Computed values

When RbTlAg2I6 in P1 is calculated with r²SCAN+rVV10, the total magnetic moment is 0.00 μB per formula unit.

We ran EV93 on NbMoF6 in Fm-3m and found that its total magnetic moment is 1.00 μB per formula unit.

When YSn3Te4 in Pm-3m is calculated with r2SCAN meta-GGA, the total magnetic moment is 0.00 μB per formula unit.

We ran r2SCAN meta-GGA on CsGeBi in Pnma and found that its total magnetic moment is 0.00 μB per formula unit.

When LaCo3B2 in P6/mmm is calculated with r2SCAN meta-GGA, the total magnetic moment is 0.38 μB per formula unit.

We ran r2SCAN meta-GGA on IrPtB in P-3m1 and found that its total magnetic moment is 0.00 μB per formula unit.

When Cs3BiS4 in Pnma is calculated with r²SCAN+rVV10, the total magnetic moment is 0.00 μB per formula unit.

When ErIrSi3 in I4mm is calculated with r2SCAN meta-GGA (remark: other calculations of this phase find no net moment), the total magnetic moment is 2.60 μB per formula unit.